Calculated properties

Q: What does r2SCAN give for ScNbFeSi2 in C2/m?
A: The unit cell volume (20 atoms) is 301.4 Å³.

Q: What does PBEsol give for orthorhombic FeSb (iron monoantimonide) in Cmcm, orthorhombic?
A: The unit cell volume (Z = 4) is 134.5 Å³ and the volume per atom is 16.81 Å³.

Task: estimate the PBEsol result for monoclinic VZn₂Al in C2/m, monoclinic.
Answer: volume of the conventional unit cell 108.4 Å³, number of formula units Z 2 and volume per atom 13.55 Å³

Task: estimate the optB88-vdW result for tetragonal MoAl₄ in I4/m, tetragonal.
Answer: unit cell volume (Z = 2) 154.4 Å³

Q: What does MACE-MPA-0 (machine-learned potential) give for rhombohedral TlInS₂ (thallium indium disulfide) in R3̄m, rhombohedral?
A: The unit-cell volume (hexagonal axes, 12 atoms) is 297.6 Å³.

Q: What does PET-OMat-S (machine-learned potential) give for orthorhombic ordered Sc₀.₆₂₅Ga₀.₃₇₅N in C222, orthorhombic?
A: The unit cell volume (32 atoms) is 351.3 Å³ and the volume per atom is 10.98 Å³.

Task: estimate the r2SCANh result for hexagonal ordered Ge₀.₈₇₅Si₀.₁₂₅ in P6₃mc, hexagonal.
Answer: unit cell volume (16 atoms) 356.0 Å³

Q: What does r2SCAN give for tetragonal MnPd₂Be in P4/mmm, tetragonal?
A: The unit cell volume (4 atoms) is 51.48 Å³ and the volume per atom is 12.87 Å³.

Q: What does r2SCAN give for hexagonal HoCo₆Ge₆ in P6/mmm, hexagonal?
A: The unit-cell volume (Z = 1) is 172.4 Å³.

Task: estimate the mBEEF result for monoclinic Au₂HgSiS₃Te in Cm, monoclinic.
Answer: unit-cell volume 427.4 Å³, number of formula units Z 2 and volume per atom 26.71 Å³

Q: What does r2SCAN give for tetragonal LiV₄Ru₅ in P4/mmm, tetragonal?
A: The unit cell volume (10 atoms) is 131.4 Å³.

Q: What does CHGNet 0.3.0 (machine-learned potential) give for monoclinic BaCaCo₂O₈ in C2, monoclinic?
A: The unit cell volume is 328.5 Å³, the number of atoms in the cell is 24 and the volume per atom is 13.69 Å³.

Q: What does PET-OMAD-S (machine-learned potential) give for trigonal KNaZnCdBiSb in P3m1, trigonal?
A: The unit-cell volume (Z = 1) is 174.3 Å³ and the volume per atom is 29.05 Å³.

Q: What does PBEsol give for tetragonal Fe₆CoRh in P4̄m2, tetragonal?
A: The unit cell volume (16 atoms) is 188.5 Å³ and the volume per atom is 11.78 Å³.

Task: estimate the r2SCAN result for ZnNi(CN)4 in Pccm.
Answer: unit cell volume (Z = 2) 353.2 Å³

Task: estimate the r2SCAN+D3 result for rock-salt RbCl in Fm-3m.
Answer: volume of the unit cell 282.6 Å³ and number of formula units Z 4

Task: estimate the EAM (force field) result for Pt4Ag in I4/m.
Answer: cell volume (10 atoms) 150.4 Å³ and volume per atom 15.04 Å³

Q: What does PET-OMat-S (machine-learned potential) give for tetragonal YPt₂B₂C (yttrium platinum borocarbide) in I4/mmm, tetragonal?
A: The cell volume is 155.6 Å³, the number of atoms in the cell is 12 and the volume per atom is 12.97 Å³.

Q: What does rev-vdW-DF2 give for RbZn4As3 in P4/mmm?
A: The unit-cell volume is 183.1 Å³, the number of atoms in the cell is 8 and the volume per atom is 22.89 Å³.

Task: estimate the r2SCAN+D3(BJ) result for YPd2Tl3 in P6/mmm.
Answer: volume of the conventional unit cell 134.1 Å³, number of formula units Z 1 and volume per atom 22.34 Å³

Task: estimate the r2SCAN+SOC result for tetragonal TiPt₄Al₃ in I4/mmm, tetragonal.
Answer: unit cell volume (16 atoms) 236.4 Å³

Task: estimate the PBEsol result for 4H-silicon carbide.
Answer: conventional cell volume (Z = 4) 83.24 Å³

Q: What does PET-OMAD-S (machine-learned potential) give for HfZr2CN2 in Imm2?
A: The unit cell volume (12 atoms) is 143.4 Å³.

Task: estimate the r2SCAN result for trigonal Mg₂PbZnS₄ in P3m1, trigonal.
Answer: unit cell volume (Z = 1) 194.8 Å³